Al3Pt2 in P-3m1 by LDA → softest optical mode frequency at q = 0 (negative if unstable) 111.9 1/cm
Sc2CH2 in P-3m1, +1% biaxial (0001) strain at constant perpendicular cell length by HSE06 → softest optical mode frequency at q = 0 (negative if unstable) 211.8 1/cm
MgCd2Se2Te in Immm by r2SCAN → softest optical mode frequency at q = 0 (negative if unstable) 34.67 1/cm
Na3AgI3Br in Pm-3m by HSE06 → softest optical mode frequency at q = 0 (negative if unstable) 15.37 1/cm
Ag2CuAl3 in Cmmm by HSE06 → softest optical mode frequency at q = 0 (negative if unstable) 66.75 1/cm
FeCo2Ga in Fm-3m, +1.5% uniaxial strain along [111] by PBEsol → softest optical mode frequency at q = 0 (negative if unstable) 208.8 1/cm
Ge5Si3 in Cm, -2% biaxial strain parallel to (010) by HSE06 → softest optical mode frequency at q = 0 (negative if unstable) 72.26 1/cm
B3PAsSb in Imm2 by PBEsol → softest optical mode frequency at q = 0 (negative if unstable) 137.5 1/cm